Q: What does PBEsol + SOC give for Ti3TaC4 in Pm-3m?
A: The ΔSC is 0.054 meV, the London penetration length is 46 nm, the coherence length in the superconducting state is 1800 nm, the renormalized Sommerfeld coefficient γ0(1 + λep) is 6.2 mJ/(K² mol of formula units), the N_↑(EF) + N_↓(EF) is 0.24 per eV per atom and the plasma energy ħω_p is 5.0 eV.

Q: What does r²SCAN give for AlC2Nb3 in P63/mmc?
A: The ΔSC is 0.084 meV, the London penetration length is 98 nm, the coherence length in the superconducting state is 600 nm, the renormalized Sommerfeld coefficient γ0(1 + λep) is 5.1 mJ/(K² mol of formula units), the N_↑(EF) + N_↓(EF) is 0.26 per eV per atom and the plasma energy ħω_p is 2.4 eV.